Task: estimate the r2SCAN+U shifted to the HSE06 gap result for CuCr2O6 (space group P-1).
Answer: refractive index extrapolated to infinite wavelength 2.52, optical dielectric constant 6.33, 589 nm refractive index 2.94, long-wavelength refractive-index anisotropy 0.429, refractive-index anisotropy at 589 nm 0.828 and direct absorption onset at α = 1 μm⁻¹ 2.30 eV

Task: estimate the PBEsol result for tetragonal AgCuAl2Se4 (space group I-42m) (remark: doubtful).
Answer: relative permittivity ε_r (electronic contribution, averaged over directions) 8.454 and mean long-wavelength refractive index 2.908

Q: What does PBEsol give for Pb2SnCd2Se5 (space group I4mm)?
A: The density of electronic states g(E) within roughly 0.2 eV on either side of the Fermi level is 0.149 states/eV per atom.

Q: What does r2SCAN+rVV10 give for melt-quenched amorphous Si0.55B0.45OxNy (N/(N+O) = 0.1) (remark: a learned potential made the glass)?
A: The mean Born effective charge (BEC) on boron atoms is 2.16 e, the mean Born effective charge (BEC) on nitrogen atoms is -1.85 e, the mean Born effective charge (BEC) on oxygen atoms is -1.61 e and the mean Born effective charge (BEC) on silicon atoms is 3.25 e.

Q: What does r²SCAN give for Pu2Mo2C3 (space group C2/m)?
A: The shear elastic modulus is 96 GPa and the Young's modulus E is 237 GPa.

Q: What does PBEsol+DMFT give for the (100) surface of BaMnFeP2 (space group I-4m2) (5.7 Å film)?
A: The largest long-lived d-shell local moment in the paramagnetic state is 3.321 μ_B and the largest equal-time local magnetic moment of any d shell is 3.505 μ_B.

Q: What does r2SCAN+U shifted to the HSE06 gap give for tetragonal PtCrTaO6 (space group P42nm)?
A: The computed offset of the absorption onset above the band gap is 0.63 eV, the direct absorption onset at α = 10 μm⁻¹ is 3.74 eV, the linear absorption coefficient (direct transitions, 589 nm) is 0.00 per μm and the photovoltaic efficiency limit of a 0.5 μm film from direct optical transitions is 3.7 %.

Q: What does r²SCAN give for orthorhombic YRuRh (space group Imma)?
A: The interband ε_2 at 3 eV is 16 and the interband ε_2 at 5 eV is 8.1.

Task: estimate the r2SCAN+rVV10 shifted to the HSE06 gap result for orthorhombic Rb3NaSe2 (space group Ibam).
Answer: refractive index along the a axis at 589 nm 2.02, refractive index along the b axis at 589 nm 2.01 and refractive index along the c axis at 589 nm 1.98

Q: What does HSE06 give for trigonal LiMgMoCl6 (space group P-31c)?
A: The computed E_g is 3.63 eV.

Q: What does r²SCAN give for tetragonal Mg4AuIn2 (space group I4/mmm)?
A: The gold 5d density of states at the Fermi energy per eV per gold atom is 0.031, the indium 5s density of states at the Fermi energy per eV per indium atom is 0.097 and the indium 5p density of states at the Fermi energy per eV per indium atom is 0.42.

Q: What does r2SCAN+rVV10 give for O substituting for S (site 1 of 2) in triclinic Sc6Ge2PS3 (space group P-1) (1 in 9)?
A: The density of electronic states g(E) within roughly 0.4 eV on either side of the Fermi level is 0.240 states/eV per atom.

Q: What does r²SCAN give for tetragonal Sr2Pt4Sn3Ge (space group P-4m2)?
A: The reflectance at 450 nm is 47 %, the reflectance at 550 nm is 63 %, the reflectance at 633 nm is 66 % and the reflectance at 650 nm is 67 %.

Q: What does r²SCAN give for orthorhombic Sm2HfS5 (space group Pnma)?
A: The hole mass parallel to the c-axis is 0.47 m₀, the effective mass of holes in the b direction is 0.72 m₀ and the hole effective mass along a is 1.1 m₀.

Q: What does r2SCAN+D3(BJ) give for a two-dimensional (2D) nanosheet of monoclinic TiSTe (space group P2/m) (1 layer)?
A: The mean nearest-neighbour distance is 2.534 Å, the vertical distance between the top and bottom atoms is 3.738 Å, the unit cell dimension a is 3.478 Å and the b-axis length is 6.218 Å.

Q: What does r2SCAN+rVV10 give for a film of cubic LaH2(111) on β′-TaRu(101)?
A: The work of separation per unit area is 2.32 J m-2, the minimum distance across the interface d_min is 1.74 Å and the work function of LaH2 minus that of TaRu is -2.05 eV.

Task: estimate the HSE06+D3(BJ) result for trigonal SnPtS2Te2 (space group P3m1).
Answer: E_form -0.48 eV per atom

Q: What does r²SCAN give for rhombohedral YScGeSe (space group R3m)?
A: The yttrium 4d density of states at the Fermi energy per eV per yttrium atom is 0.16, the scandium 3d density of states at the Fermi energy per eV per scandium atom is 0.18, the germanium 4s density of states at the Fermi energy per eV per germanium atom is 0.00, the germanium 4p density of states at the Fermi energy per eV per germanium atom is 0.15 and the selenium 4p density of states at the Fermi energy per eV per selenium atom is 0.041.

Q: What does HSE06 give for a (001)-oriented slab of Ba2CuP2O8 (about 13 Å thick, with Se for the outermost O)?
A: The E_vac − E_VBM is 6.46 eV.

Task: estimate the r2SCAN+D3(BJ) result for rhombohedral tungsten hexachloride (space group R-3) (at 2 GPa).
Answer: minimum optical phonon frequency ω_min at the Γ point (imaginary modes negative) 94.44 1/cm

Task: estimate the r²SCAN result for orthorhombic W2RhIr (space group Pmmm).
Answer: tungsten 5d density of states at the Fermi energy per eV per tungsten atom 0.46, rhodium 4d density of states at the Fermi energy per eV per rhodium atom 0.29 and iridium 5d density of states at the Fermi energy per eV per iridium atom 0.25

Task: estimate the r²SCAN result for orthorhombic Lu3Pd2Ga9 (space group Immm).
Answer: incompressibility 103 GPa

Task: estimate the r2SCAN+rVV10 result for orthorhombic Ca2MgBi2 (space group Cmc21) (at 300 K).
Answer: intragranular κ_lat along the a axis (grain size 100 nm) 1.1 W/mK, single-grain lattice thermal conductivity κ_l (b axis, 100 nm grain) 0.72 W/mK and lattice thermal conductivity along the c axis within a single 100 nm grain 0.70 W/mK

Q: What does r2SCAN+SOC give for hexagonal VNbC2 (space group P-6m2) (on the lattice of TaNbC2)?
A: The density of electronic states g(E) within roughly 0.2 eV on either side of the Fermi level is 0.638 states/eV per atom and the avg. Fermi velocity v_F is 4.071 10⁵ m/s.